{"compound": "trigonal Hf6C", "space_group": "P-31m, no. 162", "method": "r²SCAN", "M_tot per f.u. [μB]": 0.00}
{"compound": "monoclinic Cs2Li2ZrTe4", "space_group": "C2/m, no. 12", "method": "PBEsol", "total magnetization [μB per formula unit]": 0.00}
{"compound": "trigonal Y2CI2", "space_group": "P-3m1, no. 164", "method": "rev-vdW-DF2", "net moment [μB/formula unit]": 0.00}
{"compound": "orthorhombic BiOBr", "space_group": "Pnma, no. 62", "method": "HSEsol", "total spin moment [μB/formula unit]": 0.00}